| crystal | functional | isochoric heat capacity (50 K) [J/(mol K)] | isochoric heat capacity (100 K) [J/(mol K)] | isochoric heat capacity (200 K) [J/(mol K)] | isochoric heat capacity (298 K) [J/(mol K)] | isochoric heat capacity (600 K) [J/(mol K)] | isochoric heat capacity (1000 K) [J/(mol K)] |
|---|---|---|---|---|---|---|---|
| Al2Mn3O12Si3 garnet | r2SCAN+U | 30 | 110 | 248 | 334 | 440 | 476 |